DFT results

formula	symmetry	case	theory	remark	result	measured
SnCuO2	P4mm, No. 99	ultrathin sheet, 3-layer	r²SCAN	doubtful: it includes the strain energy of another functional's geometry	cleavage energy -0.02 J/m²	-
AgAl2SbTe2	I-4m2, No. 119	-	r2SCAN+rVV10	-	volume 29.9 Å³ per atom	-
Ba2CrNpO6	Fm-3m, No. 225	-	GGA-PBEsol	-	magnetic moment 0.00 μB per atom	-
Na2PdS6	I4/m, No. 87	-	r2SCAN+rVV10	-	density 2.90 g/cm³; energy above competing phases 5 meV/atom; cohesive energy 3.38 eV/atom	-
NiV2O6	C2/c	-	r2SCAN+U	the magnetic order is undecided	largest atomic moment 1.69 μB; magnetisation 0.20 T; lead of parallel spins over the best other order 0.0 meV per magnetic atom	-
Rb3Au3Sb2	R-3m	-	r2SCAN, averaged at 300 K	-	mean hole mass 0.567 mₑ	-
PbSb2O6-type SrSb2O6	-	-	r2SCAN+U	-	density 5.42 g/cm³; energy above competing phases -104 meV/atom	-
LiBH4	F-43m, No. 216	-	rev-vdW-DF2	-	density 0.73 g/cm³; energy above competing phases 63 meV/atom	LiBH4 (Pnma): density 0.666 g/cm³